CoCr5S8 [#119] / r2SCAN meta-GGA / conventional cell volume 495.9 Å³ / number of atoms in the cell 28
AuLi4 [#166] / GGA-PBE / conventional cell volume (hexagonal axes) 274.0 Å³ / number of formula units Z 3 / volume per atom 18.27 Å³
HfZr2SiO8 [#82] / GGA-PBEsol / conventional cell volume 253.2 Å³ / number of atoms in the cell 24
InN [#136] / r2SCAN meta-GGA / conventional cell volume (Z = 4) 130.8 Å³
BaCd2S3 [#36] / r2SCAN+rVV10 / conventional cell volume 702.2 Å³ / number of formula units Z 4 / volume per atom 29.26 Å³
BaOsF6 [R-3] / r2SCAN meta-GGA / conventional cell volume (hexagonal axes, 24 atoms) 344.2 Å³
TaNbVN3 [Pm] / MACE-MPA-0 (machine-learned potential) / conventional cell volume 123.5 Å³ / number of atoms in the cell 12
2H-TaS2 / PBE+D3(BJ) / conventional cell volume 113.6 Å³ / number of formula units Z 2 / volume per atom 18.94 Å³